First-principles data

Q: What does r2SCAN+rVV10 give for monoclinic CdSn2Cl6 (C2/m)?
A: The nearest neighbours (Cd–Cl) is 2.63 Å and the nearest neighbours (Sn–Cl) is 2.65 Å.

Task: estimate the r2SCAN result for orthorhombic In3Ga8 (Immm).
Answer: nearest neighbours (Ga–Ga) 2.47 Å and nearest neighbours (In–Ga) 3.16 Å

Q: What does r2SCAN+rVV10 give for monoclinic RbCdAuS2 (P2/c)?
A: The nearest neighbours (Au–S) is 2.31 Å, the nearest neighbours (Cd–S) is 2.60 Å and the nearest neighbours (Rb–S) is 3.37 Å.

Task: estimate the r2SCAN result for tetragonal MgCrAu6 (P4/mmm).
Answer: nearest neighbours (Au–Au) 2.89 Å, nearest neighbours (Cr–Au) 2.89 Å and nearest neighbours (Mg–Au) 2.89 Å

Task: estimate the r2SCAN result for rhombohedral ordered FrCd0.5Zn1.5F6 (R-3m).
Answer: nearest neighbours (Zn–F) 1.94 Å, nearest neighbours (Cd–F) 2.19 Å and nearest neighbours (Fr–F) 3.19 Å

Task: estimate the r2SCAN result for monoclinic ScCu3Zn9 (C2/m).
Answer: nearest neighbours (Cu–Cu) 2.44 Å, nearest neighbours (Cu–Zn) 2.44 Å and nearest neighbours (Sc–Zn) 2.99 Å

Task: estimate the r2SCAN+rVV10 result for Ba2Ce3S8 (C2/m).
Answer: nearest neighbours (Ce–S) 2.67 Å and nearest neighbours (Ba–S) 3.09 Å

Q: What does r2SCAN give for hexagonal Ca4Mg3 (P6/mmm)?
A: The nearest neighbours (Mg–Mg) is 3.18 Å and the nearest neighbours (Ca–Ca) is 3.30 Å.

Task: estimate the r2SCAN+U result for orthorhombic Tl2UF6 (Immm).
Answer: nearest neighbours (U–F) 2.21 Å and nearest neighbours (Tl–F) 2.79 Å

Task: estimate the r2SCAN+rVV10 result for trigonal BaTa2Se6 (P-31m).
Answer: nearest neighbours (Ta–Se) 2.56 Å and nearest neighbours (Ba–Se) 3.28 Å

Task: estimate the r2SCAN result for tetragonal Y5Co2Al (I4/mcm).
Answer: nearest neighbours (Co–Co) 2.25 Å, nearest neighbours (Y–Co) 2.84 Å and nearest neighbours (Y–Al) 3.22 Å

Task: estimate the r2SCAN+rVV10 result for trigonal La3SbSe2 (P-3m1).
Answer: nearest neighbours (La–Se) 3.07 Å and nearest neighbours (La–Sb) 3.19 Å